Calculated properties

When CsPbNiF6 in #149 is calculated with r2SCAN+U, the conduction-band effective mass is 3.40 mₑ.
We ran DFT-r2SCAN on Y2CoGa4Ge2 in #139 and found that its volume per atom is 18.4 Å3/atom.